1. CsCuBr2Cl (space group I4/mmm): r2SCAN + SOC spin splitting of the valence band 0.00 meV, spin-splitting parameter α of the valence band 0.00 eV Å, spin splitting of the conduction band 0.00 meV, conduction-band spin-splitting coefficient α 0.00 eV Å
2. CsLiThF6 (space group P312): r2SCAN + SOC spin splitting of the valence band 220 meV, spin splitting of the conduction band 0.00 meV, conduction-band spin-splitting coefficient α 0.05 eV Å
3. C8H11NO7 (space group P-1): r2SCAN + SOC spin splitting of the valence band 0.00 meV, spin-splitting parameter α of the valence band 0.00 eV Å, spin splitting of the conduction band 0.00 meV, conduction-band spin-splitting coefficient α 0.00 eV Å
4. RbBaYCl6 (space group P-31c): r2SCAN + SOC spin splitting of the valence band 0.00 meV, spin-splitting parameter α of the valence band 0.00 eV Å, spin splitting of the conduction band 0.00 meV, conduction-band spin-splitting coefficient α 0.00 eV Å
5. Fr2NaAcF6 (space group Fm-3m): r2SCAN + SOC spin splitting of the valence band 0.00 meV, spin-splitting parameter α of the valence band 0.00 eV Å, spin splitting of the conduction band 0.00 meV, conduction-band spin-splitting coefficient α 0.00 eV Å
6. CsRaSiO3(OH) (space group P21): r2SCAN + SOC spin splitting of the valence band 2 meV, spin-splitting parameter α of the valence band 0.05 eV Å, spin splitting of the conduction band 0.00 meV
7. C17H15NO3 (space group P-1): r2SCAN + SOC spin splitting of the valence band 0.00 meV, spin-splitting parameter α of the valence band 0.00 eV Å, spin splitting of the conduction band 0.00 meV, conduction-band spin-splitting coefficient α 0.00 eV Å
8. C7H7N13O7 (space group P-1): r2SCAN + SOC spin splitting of the valence band 0.00 meV, spin-splitting parameter α of the valence band 0.00 eV Å, spin splitting of the conduction band 0.00 meV, conduction-band spin-splitting coefficient α 0.00 eV Å
9. Hf2Ni2AlSb (space group I-42d): r2SCAN + SOC spin splitting of the valence band 0.00 meV, spin splitting of the conduction band 0.00 meV, conduction-band spin-splitting coefficient α 0.07 eV Å
10. K4Mg3Cl10 (space group I4/mmm): r2SCAN + SOC spin splitting of the valence band 0.00 meV, spin-splitting parameter α of the valence band 0.00 eV Å, spin splitting of the conduction band 0.00 meV, conduction-band spin-splitting coefficient α 0.00 eV Å
11. scheelite-type calcium molybdate: r2SCAN + SOC spin splitting of the valence band 0.00 meV, spin-splitting parameter α of the valence band 0.00 eV Å, spin splitting of the conduction band 0.00 meV, conduction-band spin-splitting coefficient α 0.00 eV Å
12. NaSrVS4 (space group P21/m): r2SCAN + SOC spin splitting of the valence band 0.00 meV, spin-splitting parameter α of the valence band 0.00 eV Å, spin splitting of the conduction band 0.00 meV, conduction-band spin-splitting coefficient α 0.00 eV Å
13. K2AcBiTe4 (space group P2/m): r2SCAN + SOC spin splitting of the valence band 0.00 meV, spin-splitting parameter α of the valence band 0.00 eV Å, spin splitting of the conduction band 0.00 meV, conduction-band spin-splitting coefficient α 0.00 eV Å
14. RhGeTe3 (space group R-3): r2SCAN + SOC spin splitting of the valence band 0.00 meV, spin-splitting parameter α of the valence band 0.00 eV Å, spin splitting of the conduction band 0.00 meV, conduction-band spin-splitting coefficient α 0.00 eV Å
15. YVNi2Sn2 (space group Pmn21): r2SCAN + SOC spin splitting of the valence band 1 meV, spin splitting of the conduction band 10 meV, conduction-band spin-splitting coefficient α 0.28 eV Å
16. C14H13N2O6V (space group P-1): r2SCAN + SOC spin splitting of the valence band 0.00 meV, spin-splitting parameter α of the valence band 0.00 eV Å, spin splitting of the conduction band 0.00 meV, conduction-band spin-splitting coefficient α 0.00 eV Å